DFT results

| Compound | Space group | Method | Result |
|---|---|---|---|
| BaIr<sub>2</sub>Zn | R-3m | r2SCAN | mean imaginary dielectric constant ε₂ due to interband transitions at wavelengths of 800 to 2500 nm 37 |
| CaPbF6 | Fm-3m | GW (G0W0 from r2SCAN) | computed energy gap 8.39 eV |